Simulation summary

r2SCAN+rVV10 gives KNbO₃(010) [Amm2] covered by Cu₃VSe₄(110) [P4̄3m] a shortest distance across of 1.89 Å.
r2SCAN+rVV10 predicts that Pr₂O₃(110) [Ia3̄] covered by TbHg(110) [Pm3̄m] has a shortest distance across of 2.12 Å and an interface dipole of 2.58 eV.
r2SCAN+rVV10 predicts that CaS(100) [Fm3̄m] covered by Co(101̄0) [P6₃/mmc] has a shortest distance across of 2.30 Å and an interface dipole of 2.04 eV.
r2SCAN+rVV10 gives InNbO₄(110) [P2/c] covered by YB₁₂(110) [Fm3̄m] a shortest distance across of 1.46 Å and an interface dipole of -0.99 eV.
r2SCAN+rVV10 predicts that P63/mmc Mg(10-10) on I-42d CuBS2(101) has a shortest distance across of 2.41 Å and an interface dipole of -0.56 eV.
r2SCAN+rVV10 gives C(111) [Fd3̄m] covered by GeTe(100) [Fm3̄m] a shortest distance across of 2.08 Å.
r2SCAN+rVV10 gives Pm-3m FeNi3(110) on P2/c NiWO4(120) a shortest distance across of 1.87 Å and an interface dipole of -1.16 eV.
r2SCAN+rVV10 gives YPtSb(110) [F4̄3m] covered by PtAl(110) [P2₁3] a shortest distance across of 2.66 Å and an interface dipole of 1.10 eV.
r2SCAN+rVV10 gives HfO₂(100) [Pca2₁] covered by CuTe(001) [Pmmn] a shortest distance across of 3.18 Å and an interface dipole of -0.30 eV.
r2SCAN+rVV10 predicts that Fm-3m Au(111) on F-43m GaP(111)B has a shortest distance across of 2.37 Å and an interface dipole of -0.44 eV.
r2SCAN+rVV10 gives Bi₂Te₂Se(0001) [R3̄m] covered by TiSi(001) [Pnma] a shortest distance across of 2.75 Å and an interface dipole of -0.240 eV.
r2SCAN+rVV10 predicts that P6/mmm ZrB2(10-11) on F-43m ScPtSb(110) has a shortest distance across of 2.36 Å and an interface dipole of -0.01 eV.
r2SCAN+rVV10 predicts that Ca₃VN₃(010) [Cmcm] covered by AlAsO₄(0001) [P3₁21] has a shortest distance across of 1.86 Å.
r2SCAN+rVV10 gives Ca₄Bi₂O(001) [I4/mmm] covered by Cu₂SnTe₃(010) [Imm2] a shortest distance across of 2.81 Å and an interface dipole of 0.861 eV.
r2SCAN+rVV10 predicts that P42/mnm RuO2(100) on Fm-3m BaF2(111), fit 3 has a shortest distance across of 2.02 Å and an interface dipole of 2.00 eV.
r2SCAN+rVV10 predicts that SrS(100) [Fm3̄m] covered by ScGe₂(010) [Cmcm] has a shortest distance across of 2.42 Å and an interface dipole of 1.81 eV.
r2SCAN+rVV10 gives Mo₅Si₃(101) [I4/mcm] covered by LaPt₂(111) [Fd3̄m] a shortest distance across of 2.44 Å.
r2SCAN+rVV10 gives Im-3m Ta(110) on R-3m Sb2Te3(0001) a shortest distance across of 2.72 Å and an interface dipole of 0.44 eV.
r2SCAN+rVV10 predicts that SiC(110) [F4̄3m] covered by NdMg₂(110) [Fd3̄m] has a shortest distance across of 2.36 Å and an interface dipole of -1.99 eV.
r2SCAN+rVV10 gives Lu₂Si₂O₇(110) [C2/m] covered by TiB₂(101̄2) [P6/mmm] a shortest distance across of 1.95 Å and an interface dipole of -0.07 eV.
r2SCAN+rVV10 gives I41md NbP(001) on Fm-3m TiC(100) a shortest distance across of 2.14 Å.
r2SCAN+rVV10 predicts that CdZnTe₂(100) [P4̄m2] [zincblende (110)] covered by ThTe(110) [Pm3̄m] has a shortest distance across of 3.17 Å and an interface dipole of -1.74 eV.
r2SCAN+rVV10 predicts that SiSe₂(010) [Ibam] covered by Ti₅Al₂C₃(0001) [R3̄m] has a shortest distance across of 2.45 Å and an interface dipole of -0.323 eV.
r2SCAN+rVV10 predicts that CdSe(0001)A [P6₃mc] covered by Au(111) [Fm3̄m] has a shortest distance across of 2.49 Å and an interface dipole of -0.0699 eV.
r2SCAN+rVV10 gives P-421c Pd4Se(100) on P-4m2 InGaP2(100) [zincblende (110)] a shortest distance across of 2.28 Å.
r2SCAN+rVV10 gives Bi₂Se₃(0001) [R3̄m] covered by Cu(110) [Fm3̄m] a shortest distance across of 2.33 Å and an interface dipole of -0.12 eV.
r2SCAN+rVV10 predicts that ZnAl₂S₄(100) [Fd3̄m] covered by LaNi₂(100) [Fd3̄m] has a shortest distance across of 2.38 Å and an interface dipole of -2.03 eV.
r2SCAN+rVV10 gives Fm-3m NiSi2(111) on P21/c HfO2(10-1) a shortest distance across of 1.67 Å and an interface dipole of 0.87 eV.
r2SCAN+rVV10 gives ZrO₂(110) [Pca2₁] covered by SiO₂(001) [P4₁2₁2], lattice match 2 a shortest distance across of 1.61 Å.
r2SCAN+rVV10 gives I41md TaAs(001) on Pm-3m Ti3AlN(110) a shortest distance across of 2.49 Å and a contact potential of 0.892 eV.
r2SCAN+rVV10 predicts that SiO₂(001) [I4̄2d] covered by YN(100) [Fm3̄m] has a shortest distance across of 1.76 Å and an interface dipole of -4.01 eV.
r2SCAN+rVV10 gives Fd-3m YIr2(111) on P42/mnm MgF2(101) a shortest distance across of 2.25 Å.